Computed values

1. YPd2CuAl4 in R-3m, no. 166: r2SCAN EFG tensor eigenvalue V_zz for Y 0.45 ×10²¹ V/m², η of the EFG at Y 0.00, EFG tensor eigenvalue V_zz for Cu -0.95 ×10²¹ V/m², η of the EFG at Cu 0.00, unsigned quadrupole coupling constant (QCC) of Cu 5.08 MHz, highest ν_NQR(Cu) 2.54 MHz
2. Na2Ag2CdCl6 in C2/m, no. 12: r²SCAN shifted to the HSE06 gap direct absorption edge (α = 1 μm⁻¹) 4.40 eV, theoretical absorption onset relative to the band gap 0.62 eV, direct absorption edge (α = 10 μm⁻¹) 5.12 eV, direct absorption coefficient at 589 nm 0.00 per μm, ideal PCE at 0.5 μm absorber thickness (direct transitions only) 0.0 %